Within MACE-MPA-0 (machine-learned potential), HfNbO6Sr2 (space group P4/mmm, No. 123) is found to have a cell volume V of 139.3 Å³, a number of atoms in the cell of 10 and a volume per atom of 13.93 Å³.
HO2Y (space group Pmn21, No. 31) was studied in MACE-MPA-0 (machine-learned potential), where its cell volume V (8 atoms) equals 94.80 Å³ and its volume per atom equals 11.85 Å³.
CrN2Ti (space group P4/mmm, No. 123) was studied in MACE-MPA-0 (machine-learned potential), where its cell volume V equals 35.28 Å³ and its number of formula units Z equals 1.
Within DFT (LDA), TeBr3 (space group Cm) is found to have a cell volume V of 491.3 Å³, a number of formula units Z of 4 and a volume per atom of 30.71 Å³.